Simulation summary

Calculations on pyrite cobalt disulfide with r2SCAN yield a unit-cell volume of 168.8 Å³ and a number of formula units Z of 4.

With MEAM (force field), we obtain for MnFeNi2 intermetallic (space group Pmm2) a unit cell volume (12 atoms) of 139.2 Å³ and a volume per atom of 11.60 Å³.

Calculations on the tin germanide Sn3Ge5 (space group Pm) with PET-OMat-S (machine-learned potential) yield a volume of the conventional unit cell (16 atoms) of 455.8 Å³.

Calculations on Mn2GeTe4 (space group Pnma) with r2SCAN yield a unit cell volume (28 atoms) of 821.2 Å³.

With r2SCAN+rVV10, we obtain for phosphorus pentasulfide (P2S5) (space group Fdd2) a unit cell volume of 1426 Å³ and a number of atoms in the cell of 56.

With r2SCAN+rVV10, we obtain for Pa3O5Cl5 (space group Amm2) a cell volume (26 atoms) of 571.7 Å³.

With PBEsol, we obtain for Si2BGe (space group C2/m) (remark: doubtful: a label or description may not fit the structure that was computed) a cell volume of 142.0 Å³ and a number of formula units Z of 2.

With r2SCAN, we obtain for NbMoS3 (space group P21/m) a unit-cell volume (Z = 2) of 173.8 Å³.

With r2SCAN, we obtain for NaFeS2 (space group P21/c) a cell volume V (16 atoms) of 354.2 Å³.

With LDA, we obtain for Ge2ZrTiO6 (space group P4/mmm) a unit cell volume (10 atoms) of 123.2 Å³.

With r2SCAN, we obtain for Pd6Al5 (space group Immm) a conventional cell volume of 326.0 Å³, a number of atoms in the cell of 22 and a volume per atom of 14.82 Å³.

With r2SCAN+D3(BJ), we obtain for TaMoS2Te2 (space group P3m1) a volume of the conventional unit cell of 264.2 Å³, a number of atoms in the cell of 12 and a volume per atom of 22.02 Å³.

With r2SCAN, we obtain for dicalcium plumbide (Ca2Pb) (space group Pnma) a unit cell volume (12 atoms) of 391.3 Å³.

Calculations on the iridium nickel silicide IrNiSi (space group Amm2) with PBEsol yield a volume of the unit cell of 227.1 Å³ and a number of formula units Z of 6.

With r2SCAN+rVV10, we obtain for the molybdenum tungsten telluride MoWTe4 (space group P-6m2) a conventional cell volume of 154.8 Å³, a number of formula units Z of 1 and a volume per atom of 25.79 Å³.

Calculations on CdAgZn intermetallic (space group P-6m2) with vdW-DF3-opt2 yield a cell volume (3 atoms) of 52.39 Å³ and a volume per atom of 17.46 Å³.

With PET-OMat-S (machine-learned potential), we obtain for LiFeC2O6 (space group R32) a volume of the unit cell (hexagonal axes) of 302.6 Å³ and a number of atoms in the cell of 30.

With Tersoff (force field), we obtain for α-germanium a unit cell volume of 181.0 Å³ and a number of atoms in the cell of 8.

With r2SCAN, we obtain for Sr2NiZn4Ga3 intermetallic (space group P-4m2) a unit-cell volume of 194.9 Å³, a number of atoms in the cell of 10 and a volume per atom of 19.49 Å³.

With r2SCAN+rVV10, we obtain for the lanthanum nickel technetium oxide La2NiTcO6 (space group P6_3/mmc) a unit cell volume (20 atoms) of 254.2 Å³ and a volume per atom of 12.71 Å³.

Calculations on CaYAlGeO6 (space group Pc) with r2SCAN yield a conventional cell volume of 205.4 Å³, a number of atoms in the cell of 20 and a volume per atom of 10.27 Å³.

With PET-OMat-S (machine-learned potential), we obtain for δ-tantalum nitride a unit cell volume of 86.28 Å³ and a number of atoms in the cell of 8.

Calculations on Hg3ZnS2Se2 (space group Cmm2) with Stillinger-Weber (force field) yield a unit cell volume of 403.5 Å³ and a number of formula units Z of 2.

With r2SCAN, we obtain for CaAu3Sn2 (space group Pnma) a conventional cell volume of 578.6 Å³, a number of formula units Z of 4 and a volume per atom of 24.11 Å³.

Calculations on chalcopyrite cadmium tin phosphide (space group I-42d) with LDA yield a cell volume V (16 atoms) of 395.0 Å³.

Calculations on LaNi3ZnAl intermetallic (space group P2/m) with HSE06 yield a unit cell volume (6 atoms) of 93.99 Å³ and a volume per atom of 15.66 Å³.

Calculations on Al3TaO7 (space group C2221) with MACE-MPA-0 (machine-learned potential) yield a volume of the unit cell of 457.4 Å³ and a number of formula units Z of 4.

Calculations on Zn3V2O8 (space group Cmce) with r2SCAN yield a volume of the unit cell (Z = 4) of 576.7 Å³ and a volume per atom of 11.09 Å³.

With GFN1-xTB (tight binding), we obtain for Sn3Ge12Si (space group P3m1) a cell volume V of 408.1 Å³ and a number of atoms in the cell of 16.

Calculations on FeCoPt intermetallic (space group P3m1) with PET-OMat-S (machine-learned potential) yield a cell volume V of 39.26 Å³, a number of formula units Z of 1 and a volume per atom of 13.09 Å³.

Calculations on AgGa2PSe2 (space group I-4m2) with HSE06 yield a volume of the unit cell of 281.1 Å³ and a number of formula units Z of 2.

With HSE06, we obtain for LiSrSb (space group Pnma) a volume of the unit cell of 328.4 Å³ and a number of formula units Z of 4.